Calculated properties

## MoCo2Al [P4/mmm]
LDA results
cell volume V: 46.10 Å³
number of formula units Z: 1

## Ti4VGa3 [I4/mcm]
PET-OMat-S (machine-learned potential) results
unit cell volume: 508.2 Å³
number of atoms in the cell: 32

## Sr2RhPt [Amm2]
r²SCAN results
unit-cell volume: 221.9 Å³
number of formula units Z: 2
volume per atom: 27.74 Å³

## KPt3B2 [P6/mmm]
r²SCAN results
cell volume: 87.84 Å³
number of atoms in the cell: 6